First-principles data

[r2SCAN] Hf2TaSn in P4/mmm: volume-normalised absorption cross-section of a small spherical particle in water over 400–700 nm = 12 μm²/μm³, volume-normalised absorption cross-section of a small spherical particle in water over 700–1350 nm = 4.9 μm²/μm³
[r2SCAN] Hf4SiC2 in Cmcm: wavelength of the reflectance dip = 570 nm, reflectivity at the dip = 41 %